Computed values

Bi2MgBaO5 in Immm; r²SCAN; conventional cell volume (Z = 2) 268.4 Å³
Cs3RbTl2F9 in P-3m1; r²SCAN; conventional cell volume 323.4 Å³; number of formula units Z 1
WVZrC2 in R3m; GGA-PBEsol; conventional cell volume (hexagonal axes, Z = 3) 180.0 Å³; volume per atom 12.00 Å³
Hg2Pd5Mg in I4/mmm; r²SCAN; conventional cell volume (Z = 2) 261.0 Å³; volume per atom 16.31 Å³
InScY2O in P4/mmm; r²SCAN; conventional cell volume (5 atoms) 102.1 Å³
BaB3C2N in C2; SCAN; conventional cell volume (14 atoms) 186.2 Å³
Cr2Ca2O5 in Pbam; r²SCAN (remark: not the ground state); conventional cell volume 209.4 Å³; number of atoms in the cell 18
Ga4PAsSb2 in I-4; r²SCAN; conventional cell volume 397.9 Å³; number of formula units Z 2
ZnSnAsP in Cc; r2SCAN+D3(BJ); conventional cell volume 376.3 Å³; number of formula units Z 4
Ti2Ga in P63/mmc; GGA-PBEsol; conventional cell volume (6 atoms) 93.45 Å³
HgAg2SiSeTe3 in Cm; r²SCAN; conventional cell volume 481.5 Å³; number of atoms in the cell 16
Bi5ThLa4 in I4/m; r2SCAN+rVV10; conventional cell volume (20 atoms) 713.2 Å³
Nd2MgIrO6 in P21/c; r²SCAN; conventional cell volume 242.8 Å³; number of atoms in the cell 20; volume per atom 12.14 Å³
AlGaN2 in Cm; PET-OMat-S (machine-learned potential); conventional cell volume 268.3 Å³; number of atoms in the cell 24
alpha-gallium sesquioxide in R-3c; PET-MAD-S 1.6 (machine-learned potential); conventional cell volume (hexagonal axes) 289.8 Å³; number of atoms in the cell 30; volume per atom 9.662 Å³
MoWS3Se in P3m1; vdW-DF; conventional cell volume 123.7 Å³; number of atoms in the cell 6; volume per atom 20.62 Å³
Sn2NaAs2 in R-3m; r²SCAN; conventional cell volume (hexagonal axes) 389.4 Å³; number of formula units Z 3
diantimony tritelluride (Sb2Te3) in R-3m; optB88-vdW; conventional cell volume (hexagonal axes, Z = 3) 515.7 Å³
RhLa in Pm-3m; GGA-PBE; conventional cell volume (2 atoms) 46.48 Å³; volume per atom 23.24 Å³
NaRbAsH in P3m1; r²SCAN; conventional cell volume 106.4 Å³; number of formula units Z 1; volume per atom 26.60 Å³
NbInHg2S2 in P-6m2; r2SCAN+rVV10; conventional cell volume (6 atoms) 132.9 Å³; volume per atom 22.15 Å³
AuMoNb2 in P4/mmm; AM05; conventional cell volume 67.00 Å³; number of formula units Z 1
GeSiC in I4_1md; GGA-PBEsol; conventional cell volume (Z = 4) 167.2 Å³; volume per atom 13.93 Å³
Co3MoNb3 in P6mm; GGA-PBEsol; conventional cell volume (7 atoms) 96.77 Å³
Sc6TeO12 in R-3; r²SCAN; conventional cell volume (hexagonal axes, 57 atoms) 647.5 Å³; volume per atom 11.36 Å³
GaInSe2 in R3m; DFT-LDA; conventional cell volume (hexagonal axes) 309.3 Å³; number of formula units Z 3
Zn4Cu3Pd in Im-3m; r²SCAN; conventional cell volume 206.7 Å³; number of formula units Z 2; volume per atom 12.92 Å³
Ti9Nb in P-6m2; r²SCAN; conventional cell volume 174.1 Å³; number of formula units Z 1
TaO2H in P4/mmm; GGA-PBE; conventional cell volume 57.60 Å³; number of formula units Z 1; volume per atom 14.40 Å³
ScFeGa5 in P4/mmm; GGA-PBEsol; conventional cell volume 109.5 Å³; number of atoms in the cell 7; volume per atom 15.64 Å³
Al2NbCu in P4/mmm; LAK; conventional cell volume 60.68 Å³; number of formula units Z 1; volume per atom 15.17 Å³
Cd2SeTe in P3m1; GGA-PBE; conventional cell volume 131.8 Å³; number of formula units Z 1